DFT-r2SCAN run on Ni₂CaSrAs₂ [P3̄m1] finished: hyperbolic bandwidth = 0.37 eV, mean imaginary part of the interband dielectric function from 800 to 2500 nm = 14